Simulation summary

CsNaSc2S4 (R-3m) | r2SCAN+rVV10 | unit cell volume (hexagonal axes): 545.5 Å³ | number of atoms in the cell: 24
Sc2InGaSe6 (R3) | DFT (PBEsol) | cell volume V (hexagonal axes, 30 atoms): 708.1 Å³
GaSbTiV5 (Pmm2) | DFT (r2SCAN) | cell volume V (Z = 1): 119.8 Å³ | volume per atom: 14.97 Å³
CdHgNa4Se8Sn2 (P-42m) | DFT (PBEsol) | unit cell volume: 395.4 Å³ | number of formula units Z: 1 | volume per atom: 24.71 Å³
B6N5P (R32) | rev-vdW-DF2 | conventional cell volume (hexagonal axes): 359.1 Å³ | number of atoms in the cell: 36
AuCuSr2 (Amm2) | DFT (LDA) | volume of the conventional unit cell (Z = 2): 212.8 Å³
Ba3O9Sm4 (R3) | r2SCANh | unit-cell volume (hexagonal axes): 870.7 Å³ | number of formula units Z: 3 | volume per atom: 18.14 Å³
AlAs4B4Sb (Cm) | CHGNet 0.3.0 (machine-learned potential) | unit cell volume (20 atoms): 332.8 Å³ | volume per atom: 16.64 Å³
O8SnZr3 (P-43m) | MACE-MPA-0 (machine-learned potential) | volume of the unit cell (12 atoms): 140.4 Å³
AgInSSe (I2_12_12_1) | DFT (r2SCAN) | volume of the conventional unit cell: 419.7 Å³ | number of atoms in the cell: 16 | volume per atom: 26.23 Å³
HfN2Zn2Zr3 (Cm) | PET-OMat-S (machine-learned potential) | unit cell volume: 257.8 Å³ | number of formula units Z: 2 | volume per atom: 16.11 Å³
Ag3Ta (Pm-3m) | DFT (LDA) | unit cell volume: 66.55 Å³ | number of atoms in the cell: 4